Calculated properties

| crystal | symmetry | functional | result |
|---|---|---|---|
| AcRuO4Br | C2/m | r2SCAN shifted to the HSE06 gap | real part of the refractive index for E ∥ b at 589 nm 2.01; refractive index n for 589 nm light polarised at 11° to the c axis 2.27; real part of the refractive index at 589 nm with the electric field 25° off the a axis 2.32 |
| Ag2 S2 Sn1 Te1 | Cmc21, No. 36 | r2SCAN+rVV10 shifted to the HSE06 gap | refractive index at 589 nm for light polarized along a 3.30; real part of the refractive index for E ∥ b at 589 nm 3.28; refractive index nc at 589 nm 3.20 |